We ran DFT-PBEsol on Rb4PI [R-3m] and found that its lowest optical phonon at the zone centre (negative if imaginary) is 33.76 cm⁻¹. When In7N2P4As [R3m] (-1.5% uniaxial strain along [11-20]) is calculated with DFT-r2SCAN, the lowest optical phonon at the zone centre (negative if imaginary) is 28.61 cm⁻¹. We ran DFT-PBEsol on Rb2Na2HgP2 [R-3m] and found that its lowest optical phonon at the zone centre (negative if imaginary) is 37.57 cm⁻¹. When Mg4Au3Al [R-3m] is calculated with SevenNet-l3i5 (machine-learned potential), the lowest optical phonon at the zone centre (negative if imaginary) is 29.46 cm⁻¹.